r2SCAN+U+rVV10 run on Cl5 Mn1 Rb1 Sr1 (C2/c, no. 15) finished: effective density of valence states at 300 K = 6.3e+19 per cm³, distance to the next valence band of its spin = 0.03 eV, distance to the valence top of the other spin = 0.70 eV
r2SCAN+rVV10 run on tsumoite (BiTe) finished: absorption of a small sphere in water (400 to 700 nm) = 6.4 μm²/μm³, absorption of a small sphere in water (700 to 1350 nm) = 1.7 μm²/μm³
DFT (r2SCAN) run on SrRuO3 (C2/c) (remark: has imaginary modes) finished: most imaginary phonon frequency = -38 cm-1
r2SCAN+rVV10 run on C15H10N2OS (P-1) finished: electron density of states mass = 4.0 m_e, effective density of conduction states at 300 K = 2e+20 per cm³, distance to the next conduction band = 0.14 eV, hole mass = 4.0 m_e, hole density of states mass = 4.8 m_e, effective density of valence states at 300 K = 2.6e+20 per cm³
DFT (r2SCAN) run on Ge3 O8 Zn2 (P4₃32, no. 212), neutral germanium vacancy (VGe), under germanium-rich conditions finished: change of net moment = 0.0 μB
DFT (r2SCAN) run on Cu4 Hf1 S4 (I4̄2m, no. 121) (remark: signs depend on the cell's orientation) finished: electrons' part of the Pockels coefficient (r41) = 3.54 pm/V, electrons' part of the Pockels coefficient (r63) = 3.45 pm/V
r2SCAN+rVV10 with HSE06 band edges run on Cl1 In1 S4 Sb2 (C2/m, no. 12), chlorine vacancy (VCl) (remark: further charges may be stable) finished: emission width at 300 K (hole capture at charge -1) = 0.54 eV
r2SCAN+U run on Ni15 O28 (P1̄, no. 2) finished: volume = 10.5 Å³/atom
DFT (r2SCAN) run on B6 Fe7 Ni16 (I4/mmm, no. 139) finished: formation energy = -0.21 eV/atom
DFT (r2SCAN) run on In1 O3 Sc1 (R3̄, no. 148), neutral oxygen vacancy (VO), under oxygen-rich conditions finished: unrelaxed formation energy = 5.64 eV, change of net moment = 0.0 μB
r2SCAN+rVV10 run on glassy Se-In (13 at.% In, balance Se) (remark: a learned potential made the glass; this method failed its lab check; its conductivities tend to be low) finished: Allen-Feldman thermal conductivity (600 K) = 0.143 W/(m K)
ensemble Monte Carlo (on r2SCAN's valleys corrected by HSE06) run on Cd5P2I4 (C222), bands: hse06, direction: fastest, kelvin: 300, field: 100, length: 50 finished: mean velocity of electrons over their first 50 nm at 100 kV/cm = 2.02 10⁷ cm/s, electron mobility along the field by Monte Carlo = 330 cm²/(V s)
DFT (r2SCAN) run on alpha-quartz SiO₂, complex of magnesium substituting for silicon and phosphorus substituting for silicon (MgSi–PSi) (remark: the host may rearrange around Mg_Si–P_Si(+2); the host may rearrange around Mg_Si–P_Si(+1)) finished: transition level above valence band (+2/+1) = -0.54 eV
r2SCAN+rVV10 run on Bi2 Hf6 Ni1 (P6̄2m, no. 189) finished: formation energy = -0.33 eV/atom
DFT (r2SCAN) run on B1 Bi1 O3 (P2₁/c, no. 14) finished: elastic constant (C44) = 66.5 GPa, elastic constant (C55) = 28.8 GPa, elastic constant (C66) = 33.9 GPa, elastic constant (C15) = -10.4 GPa, elastic constant (C25) = -8.5 GPa, elastic constant (C35) = -2.4 GPa
r2SCAN+U run on Ge2 Mo1 O6 (110) surface (P4₂/mnm, no. 136) finished: surface ionization energy = 6.24 eV
DFT (r2SCAN) run on Ba1 Ce1 N6 W2 (Amm2, no. 38) finished: mean Bader basin volume (Ba) = 21.6 Å³, mean Bader basin volume (Ce) = 16.9 Å³, mean Bader basin volume (W) = 10.6 Å³, mean Bader basin volume (N) = 13.5 Å³
DFT (r2SCAN) run on Ac1 H2 (Fm3̄m, no. 225) finished: volume = 17.3 Å³/atom
DFT (r2SCAN) run on Ta3 W5 (P4/mmm, no. 123) finished: elastic constant (C11) = 457 GPa, elastic constant (C12) = 184 GPa, elastic constant (C13) = 185 GPa, elastic constant (C33) = 436 GPa, elastic constant (C44) = 102 GPa, elastic constant (C66) = 102 GPa
HSE06 + spin-orbit coupling run on junction between GaAsSb (93.75% Sb) and InP on a (001) InP substrate finished: electron barrier from the first layer into the second = -0.523 eV, hole barrier from the first layer into the second = 1.219 eV, calculated first layer's gap = 0.688 eV, calculated second layer's gap = 1.384 eV
DFT (r2SCAN) run on O12 Sb1 Se4 V1 (P2₁/c, no. 14) finished: gap slope with pressure = 15.2 meV/GPa, calculated gap slope with log volume = -0.66 eV, calculated least direct gap slope with log volume = -0.21 eV, log moment slope with log volume = 0.05, hydrostatic bulk modulus = 43.4 GPa
Meep, on r2SCAN+rVV10 with the gap of HSE06 run on chalcopyrite CdGeAs₂ finished: wire-grid extinction ratio at 365 nm = 27.5 dB, wire-grid transmittance at 365 nm = 66 %
DFT (r2SCAN) run on ZnIrSbO6 (P42nm) finished: volume = 11.0 Å³/atom
DFT (r2SCAN) run on Co5 Cr1 Ir6 (Immm, no. 71) finished: sizes of spin moments (with spin-orbit coupling, Cr) = 2.46 μB, sizes of spin moments (with spin-orbit coupling, Ir) = 0.52 μB, net spin moment (with spin-orbit coupling) = 9.74 μB per formula unit
hybrid DFT (HSE06) run on Br1 Ca1 O2 Pu1 (P2₁/m, no. 11) finished: calculated band gap = 2.57 eV
DFT (r2SCAN) run on W (Pm3̄n, no. 223) finished: vibrational free energy (50 K) = 29 meV/atom, vibrational free energy (100 K) = 25 meV/atom, vibrational free energy (200 K) = 6 meV/atom, vibrational free energy (298 K) = -23 meV/atom, vibrational free energy (600 K) = -159 meV/atom, vibrational free energy (1000 K) = -397 meV/atom
r2SCAN+U run on Cu3 O4 V1 (101) surface (I4̄2m, no. 121) (remark: perhaps lowered by a distortion) finished: surface energy = 0.56 J/m2
DFT (r2SCAN) run on Ca3 Ir3 Zn1 (010) surface (Cmcm, no. 63), terminated by 2 Ca, with Ir beneath finished: outer atoms move out from slab middle (Ca) = -0.19 Å
r2SCAN+rVV10 run on C₅H₄O₂N₄ (P1̄, no. 2) finished: electron density of states mass = 6.2 m_e, effective density of conduction states at 300 K = 3.9e+20 per cm³, distance to the next conduction band = 0.07 eV, hole mass = 5.0 m_e, hole density of states mass = 4.8 m_e, effective density of valence states at 300 K = 2.6e+20 per cm³
hybrid DFT (HSE06) run on TlPbYCl6 (P-31c) finished: calculated least direct gap = 4.98 eV, calculated band gap with spin-orbit coupling = 4.22 eV, calculated least direct gap with spin-orbit coupling = 4.24 eV
DFT (r2SCAN) run on Al1 As2 Li1 O7 (C2, no. 5) (remark: signs depend on the cell's orientation) finished: piezoelectric stress coefficient (e14) = -0.74 C/m², piezoelectric stress coefficient (e16) = 0.32 C/m², piezoelectric stress coefficient (e21) = 0.12 C/m², piezoelectric stress coefficient (e22) = -0.52 C/m², piezoelectric stress coefficient (e23) = -0.13 C/m², piezoelectric stress coefficient (e25) = -0.36 C/m²
DFT (PBEsol) run on In1 N6 Sc2 Y3 (P2/m, no. 10) finished: electron effective mass = 0.23 m_e